Calculated properties

crystal & symmetry & functional & result \\
\hline
Ba2NiH6 & Cmce & DFT-r2SCAN & unit cell volume 492.5 Å³; number of formula units Z 4; volume per atom 13.68 Å³ \\
YFe2AsP & Fmm2 & MACE-MPA-0 (machine-learned potential) & cell volume V (Z = 4) 294.5 Å³ \\
bridgmanite (magnesium metasilicate) & - & rigid-ion Morse (force field) & unit cell volume 173.7 Å³; number of formula units Z 4 \\
K3NaW2O8 & P-3m1 & DFT-r2SCAN & unit cell volume 238.8 Å³; number of formula units Z 1 \\
Sc2RhAl3 & R-3m & DFT-r2SCAN & cell volume (hexagonal axes, Z = 3) 307.8 Å³; volume per atom 17.10 Å³ \\
CaZnSe2 & Pmn2_1 & r²SCAN+rVV10 & volume of the unit cell (Z = 2) 190.0 Å³; volume per atom 23.75 Å³ \\
SrCa3Cu2Sb2 & P-4m2 & SevenNet-l3i5+D3(BJ) (machine-learned potential) & unit cell volume 204.6 Å³; number of formula units Z 1 \\
Ca4Si2Se7S & Pm & DFT-r2SCAN & conventional cell volume 358.5 Å³; number of atoms in the cell 14 \\
CsCl-type cesium bromide & - & MACE-MPA-0 (machine-learned potential) & volume of the conventional unit cell 84.42 Å³; number of formula units Z 1 \\
MgBe2P2 & P-3m1 & revPBE & conventional cell volume 73.21 Å³; number of atoms in the cell 5 \\
Ba2ThO4 & Pbam & DFT-HSE06 & cell volume V 268.7 Å³; number of atoms in the cell 14 \\
Ti3SiS8 & R-3m & PET-OMAD-S (machine-learned potential) & unit cell volume (hexagonal axes) 662.3 Å³; number of formula units Z 3 \\